Calculated properties

- CaHg$_{3}$As$_{6}$O$_{18}$Br$_{2}$ (space group No. 1): r2SCAN meta-GGA total magnetic moment per formula unit 0.00 μB
- Ca$_{6}$Ni$_{2}$Sn (space group No. 71): r2SCAN meta-GGA total magnetic moment 0.00 μB per formula unit